Calculated properties

DFT (r2SCAN) gives AgCu$_{2}$S$_{2}$O$_{10}$ (space group C2/m) (-1% uniaxial strain along [010]) a unit-cell parameter a of 7.446 Å, a lattice constant b of 6.475 Å, a unit-cell edge length c of 8.097 Å, a ρ$_{calc}$ of 4.260 g/cm3, an average nearest-neighbor distance of 1.566 Å and a shortest S–X distance (X in the first shell) of 1.455 Å.
DFT (r2SCAN) gives TaMnRuAl (space group F-43m) an elastic constant C$_{11}$ of 346 GPa, an elastic constant C$_{12}$ of 151 GPa and an elastic constant C$_{44}$ of 129 GPa.
HSE12s gives SrCdTi$_{2}$N$_{4}$ (space group P4mm) a theoretical direct band gap of 1.605 eV.
DFT (r2SCAN) gives AgVSe$_{2}$ (space group Pbcm) a volume per atom of 21 Å3/atom.
DFT (r2SCAN) predicts that Cs$_{3}$Ca$_{2}$F$_{7}$ (space group I4/mmm) has an energy above hull (E$_{hull}$) of 0.0 meV atom⁻¹, a crystal binding energy relative to isolated atoms of 4.63 eV per atom and a ρ$_{calc}$ of 4.19 g/cm3.
DFT (r2SCAN) predicts that Pd$_{2}$AuHg (space group P4/mmm) has a ρ$_{calc}$ of 15.06 g/cm3, a formation energy with respect to competing phases of -14 meV atom⁻¹, a crystal binding energy relative to isolated atoms of 3.23 eV per atom and a N(E$_{F}$) of 0.23 per eV per atom.
hybrid DFT (HSE06) predicts that Na$_{3}$SmTm$_{2}$O$_{6}$ (space group C2/m) (remark: 4f levels left out) has a theoretical minimum direct energy gap of 5.79 eV.
DFT (r2SCAN) gives amorphous Zr-Y-O (cation ratio Zr:Y = 60:40) (remark: a learned potential made the glass) a low-frequency dielectric constant of 21.242.
r2SCAN+rVV10 gives NaTlI$_{2}$ (space group R-3m) a distance between the nearest sodium and iodine atoms of 3.22 Å and a distance between the nearest thallium and iodine atoms of 3.48 Å.
r2SCAN+rVV10 gives C15H17AgN2O2S (space group P-1) an elastic constant C$_{11}$ of 33.6 GPa, an elastic constant C$_{12}$ of 7.7 GPa, an elastic constant C$_{13}$ of 7.3 GPa, an elastic constant C$_{22}$ of 26.0 GPa, an elastic constant C$_{23}$ of 9.0 GPa and an elastic constant C$_{33}$ of 16.9 GPa.
r2SCANh predicts that RbCd4P3 (space group R-3m) has a theoretical minimum direct energy gap of 0.74 eV, a ρ$_{calc}$ of 5.15 g/cm3 and a formation energy with respect to competing phases of -9 meV atom⁻¹.
DFT (r2SCAN) gives ordered ZrGa$_{1.5}$Al$_{1.5}$ (space group Pmmm) an ω$_{p}$ of 6.32 eV, a root-mean-square Fermi velocity of 7.74 ×10⁵ m/s, a ρλ of 10.4 ×10⁻¹⁶ Ω m², a minimum unscreened plasma frequency of 6.05 eV, a max. plasma freq. of 6.80 eV and a best-axis ρλ of 9.34 ×10⁻¹⁶ Ω m².